Simulation summary

When MoO$_{2}$F [P6$_{3}$/m] (temperature: 300) is calculated with r²SCAN+U (remark: without scattering by spins), the average lattice thermal conductivity of the isotopically pure crystal at 300 K (BTE, r2SCAN+U) is 3.37 W/(m·K).
We ran DFT-r2SCAN on the Al$_\text{Si}$-Al$_\text{Si}$ complex in hafnon (hafnium silicate) (remark: the host may rearrange around Al_Si–Al_Si(+1)) and found that its donor level (+1/0) above E$_{v}$ is -0.11 eV.
We ran DFT-r2SCAN on Pt$_{2}$Te [P6$_{3}$/mmc] and found that its bulk modulus is 162 GPa.
We ran DFT-r2SCAN on Li$_{2}$AgAl$_{2}$ [R-3m] and found that its ΔH$_{f}$ is -0.23 eV/atom.
We ran DFT-r2SCAN on Mo$_{2}$CoB$_{2}$ [Immm] (remark: without LO-TO splitting) and found that its highest optical phonon frequency at Γ is 634 1/cm.
We ran r²SCAN+rVV10 on C$_{6}$H$_{12}$Cl$_{2}$MnN$_{4}$O$_{2}$ [P2$_{1}$/c] and found that its B/G ratio is 3.07, its longitudinal acoustic velocity is 3.72 km/s, its transverse wave speed c$_{T}$ is 1.77 km/s, its average acoustic velocity is 2.00 km/s, its Θ$_{D}$ is 271 K and its glass limit of κ$_{lat}$ is 0.84 W/(m·K).
We ran DFT-r2SCAN on Ba$_{3}$Mg$_{9}$Zn$_{2}$ [Immm] and found that its NN Mg–Zn separation is 2.87 Å, its smallest magnesium–magnesium separation d$_{min}$ is 2.95 Å and its NN Ba–Mg separation is 3.64 Å.
When v$_\text{Sb}^{×}$ (next to 4 Al) in In$_{3}$Al$_{5}$P$_{6}$Sb$_{2}$ [Cm] (48-atom cell, from the pure elements) is calculated with DFT-HSE06 (remark: doubtful: it includes the strain energy of another functional's geometry), the E$_{form}$ is 2.28 eV.
When K$_{3}$LiAuO$_{4}$ [C2/c] is calculated with DFT-r2SCAN, the EFG V$_{zz}$ (Li) is -0.10 ×10²¹ V/m², the asymmetry parameter of the electric field gradient at Li is 0.93, the unsigned quadrupole coupling constant (QCC) of Li is 0.094 MHz and the frequency of the uppermost Li NQR line is 0.053 MHz.
We ran DFT-r2SCAN on Ca$_{2}$Ir$_{2}$P [C2/c] and found that its density of states at the Fermi level is 0.29 per eV per atom.
When MgTa$_{2}$B$_{6}$ [P6/mmm] is calculated with DFT-r2SCAN, the bare conduction-electron plasma energy E$_{p}$ is 4.68 eV, the lowest bare plasma energy over all polarisations is 3.85 eV, the energy of the lowest-lying plasmon is 23.47 eV, the solar absorptance of an opaque sample is 42 %, the T$_{vis}$ of a 10 nm film is 21 % and the hyperbolic bandwidth is 0.00 eV.
We ran PBEsol+D3 on NaLi$_{2}$BiBr$_{6}$ [R-3] (+1.5% biaxial strain in the (0001) plane) and found that its energy relative to the unstrained structure is 1.665 meV/atom and its average in-plane normal stress (+ tensile, − compressive) is 0.637 GPa.
We ran DFT-HSE06 on Sb substituting for Si at the TiC(111)/4H-SiC(000-1) interface (3.05×10¹⁴ per cm²) (remark: a nearly equal site gives another shift; the Fermi level reaches a band edge; the cell has a built-in field; an idealized interface; the same calculation in r2SCAN failed its lab check on Si and Ge) and found that its electron Schottky barrier height is -0.29 eV and its valence-band Schottky barrier is 3.43 eV.
When CrTi$_{2}$V$_{3}$(PO$_{4}$)$_{6}$ [P1] is calculated with r²SCAN+U, the 3p orbital population per P atom (occupied states) is 1.0, the mean energy of the filled phosphorus 3p states measured from the valence band edge is -6.91 eV, the 2p orbital population per O atom (occupied states) is 5.0 and the mean energy of the filled oxygen 2p states measured from the valence band edge is -4.72 eV.
We ran DFT-r2SCAN on CsNa$_{2}$Ge$_{2}$Cl$_{7}$ [Fmm2] and found that its theoretical density is 2.81 g/cm^3, its energy relative to competing phases is 11 meV/atom and its E$_{coh}$ is 3.20 eV/atom.
When Tl2Cu2Hf3Se8 [C2/m] is calculated with r²SCAN+rVV10, the single-crystal elastic constant C11 is 42.6 GPa, the single-crystal elastic constant C12 is 20.2 GPa, the single-crystal elastic constant C13 is 17.3 GPa, the single-crystal elastic constant C22 is 110 GPa, the single-crystal elastic constant C23 is 19.0 GPa and the single-crystal elastic constant C33 is 125 GPa.